Computed values

| crystal | symmetry | functional | result |
|---|---|---|---|
| monoclinic C11H10O3 | P2_1 | r2SCAN+rVV10 | mean Bader charge (C) 0.25 e; mean Bader charge (H) 0.08 e; mean Bader charge (O) -1.18 e |
| elpasolite K2NaAlH6 | - | DFT (r2SCAN) | mean Bader charge (K) 0.80 e; mean Bader charge (Na) 0.82 e; mean Bader charge (Al) 2.35 e; mean Bader charge (H) -0.80 e |
| monoclinic SrLaCuSbO6 | Pc | r2SCAN+U | mean Bader charge (Sr) 1.63 e; mean Bader charge (La) 2.17 e; mean Bader charge (Cu) 1.26 e; mean Bader charge (Sb) 3.01 e; mean Bader charge (O) -1.35 e |
| orthorhombic Sc6Rh2In | Immm | DFT (r2SCAN) | mean Bader charge (Sc) 1.22 e; mean Bader charge (Rh) -2.52 e; mean Bader charge (In) -2.29 e |
| tetragonal HfZrMoRh | P4mm | DFT (r2SCAN) | mean Bader charge (Hf) 1.32 e; mean Bader charge (Zr) 1.32 e; mean Bader charge (Mo) -1.12 e; mean Bader charge (Rh) -1.53 e |
| monoclinic Al2O3 | P2_1/m | DFT (r2SCAN) | mean Bader charge (Al) 2.58 e; mean Bader charge (O) -1.72 e |
| monoclinic TlAgZrTeSeS | P2_1/m | r2SCAN+rVV10 | mean Bader charge (Tl) 0.60 e; mean Bader charge (Ag) 0.08 e; mean Bader charge (Zr) 2.04 e; mean Bader charge (Te) -0.59 e; mean Bader charge (Se) -0.96 e; mean Bader charge (S) -1.17 e |
| rhombohedral Na3GdCl6 | R3 | r2SCAN+rVV10 | mean Bader charge (Na) 0.89 e; mean Bader charge (Gd) 2.11 e; mean Bader charge (Cl) -0.79 e |